Computed values

compound & space group & theory & remark & result \\
\hline
Tl$_{3}$Dy$_{3}$HfS$_{8}$ & R$\bar{3}$m, no. 166 & r2SCAN+rVV10 & 4f levels left out & E$_{hull}$ 9 meV atom⁻¹; mass per unit volume 6.42 g cm⁻³; DFT+SOC formation energy -1.713 eV/atom \\
ZnAg$_{2}$SiTe$_{3}$S & P1, no. 1 & r2SCAN & - & average volume per atom 27.3 Å^3/atom \\